Computed values

| Formula | Space group | System | Functional | Remark | Result | observed |
|---|---|---|---|---|---|---|
| La-Rh-Cu-In compound La3RhCu2In3 | No. 189 | - | r2SCAN meta-GGA | - | states at the Fermi level 0.81 per eV per atom | - |
| zinc(II) selenide | No. 160 | (11-20) facet, 8.0 Å thin film | DFT-LDA | - | theoretical band gap 2.25 eV | bulk ZnSe (zincblende, F-43m): band gap 2.67 eV |
| ilmenite nickel titanium oxide | No. 148 | -1% [0001] uniaxial strain | rigid-ion Morse (force field) | not the ground state | lowest optical phonon at the zone centre (negative if imaginary) 166.9 cm⁻¹ | - |
| Sr4YIn5 | P4/mmm | - | r2SCAN meta-GGA | - | interband ε2 (0.5 eV) 74; interband ε2 (0.75 eV) 26; interband ε2 (1 eV) 18; interband ε2 (1.25 eV) 18; interband ε2 (1.5 eV) 17; interband ε2 (2 eV) 15 | - |
| ordered Sr0.5Ca2.5Mg2 | No. 123 | - | r2SCAN meta-GGA | - | absorption of a small sphere in water (400 to 700 nm) 42 μm²/μm³; absorption of a small sphere in water (700 to 1350 nm) 6.9 μm²/μm³ | - |
| Ag3OF | No. 12 | - | r2SCAN meta-GGA | - | mean Bader charge (Ag) 0.57 e; mean Bader charge (O) -0.99 e; mean Bader charge (F) -0.73 e | - |
| La2AgAl3Ge4 (lanthanum silver aluminum germanide) | No. 115 | - | r2SCAN meta-GGA | - | bulk modulus 77 GPa | - |
| AlSiP | No. 160 | - | r2SCAN meta-GGA | - | rms displacement along one axis (Al, 0 K) 5.1 pm; rms displacement along one axis (Al, 300 K) 8.4 pm; rms displacement along one axis (Si, 0 K) 4.9 pm; rms displacement along one axis (Si, 300 K) 7.9 pm; rms displacement along one axis (P, 0 K) 4.8 pm; rms displacement along one axis (P, 300 K) 8.0 pm | - |
| Ta-Ni-Al compound TaNi4Al3 | No. 123 | - | r2SCAN+rVV10 | - | density 8.30 g/cm³; energy above competing phases 47 meV/atom; cohesive energy 5.41 eV/atom; states at Fermi level 0.53 per eV per atom | - |
| CaRhB | P4/nmm | - | r2SCAN+rVV10 | - | resistivity times mean free path along worst axis 94.8 ×10⁻¹⁶ Ω m² | - |
| Al-W compound AlW8 | No. 139 | - | r2SCAN meta-GGA | - | lattice constant a 9.502 Å; lattice constant c 3.154 Å; density 17.47 g/cm³; mean distance to the nearest neighbour 2.707 Å | - |
| Sr-Pd-Zn compound Sr2Pd3Zn6 | No. 189 | - | r2SCAN meta-GGA | - | reflectance (450 nm) 66 %; reflectance (550 nm) 68 %; reflectance (633 nm) 70 %; reflectance (650 nm) 70 % | - |
| Ir3In2Al | P4/mmm | +1.2% biaxial strain in the (001) plane | r2SCAN meta-GGA | - | volume 15.8 Å³/atom | - |
| DyVO4 | I41/amd | (110) surface, 5.0 Å film | r2SCAN meta-GGA | - | magnetic moment 0.83 μB/atom | - |
| Mg2ZnSe2S | No. 36 | - | r2SCAN meta-GGA | - | bulk over shear modulus 2.69; longitudinal sound speed 4.94 km/s; transverse sound speed 2.46 km/s; mean sound speed 2.76 km/s; Debye temperature 286 K; minimum lattice thermal conductivity 0.66 W/(m K) | - |
| Pt-Cu compound Pt2Cu13 | No. 2 | (001) facet, 10.9 Å thin film | DFT (PBEsol) | - | density of states within about 0.2 eV of the Fermi level 0.340 states/eV per atom | - |
| HoIr3B2 (holmium iridium boride) | No. 191 | - | r2SCAN meta-GGA | - | interband ε2 (3 eV) 18; interband ε2 (5 eV) 10 | - |
| strontium cobalt tungstate | No. 14 | 600 K | r2SCAN+U | - | frequency below which heat is carried in 100 nm grains (50%) 66 cm-1; frequency below which heat is carried in 100 nm grains (90%) 401 cm-1 | - |
| L21 ScCo2Si | - | (331) facet | r2SCAN meta-GGA | - | work function 3.56 eV | - |
| Y6Bi3Sb2Te | No. 12 | - | r2SCAN+rVV10 | - | colour CIELAB (L*) 69; colour CIELAB (a*) 0.00; colour CIELAB (b*) 1; colour CIELAB (C*) 1 | - |
| CaO2 | C2/c | electrons | r2SCAN with spin–orbit coupling | - | Seebeck coefficient at 600 K (doping 1e+18 per cm³) -741 μV/K; Seebeck coefficient at 600 K (doping 1e+19 per cm³) -543 μV/K; Seebeck coefficient at 600 K (doping 1e+20 per cm³) -346 μV/K; Seebeck coefficient at 600 K (doping 1e+21 per cm³) -156 μV/K | - |
| Ir-Cu-Al compound IrCuAl2 | No. 67 | at 3 gigapascals | DFT (PBEsol) | - | volume 13.1 Å³/atom | - |
| lanthanum aluminum oxide | No. 2 | - | r2SCAN meta-GGA | - | energy above hull 84 meV/atom; cohesive energy 6.74 eV/atom; density 5.10 g/cm³ | LaAlO3 (perovskite, R-3c): density 6.532 g/cm³ (from unit-cell volume) |
| fcc Al(111)/hexagonal V2AlC(0001) stack, fit 2 | - | - | r2SCAN+rVV10 | - | work of separation 4.53 J/m²; shortest distance across 2.65 Å; contact potential -0.704 eV | - |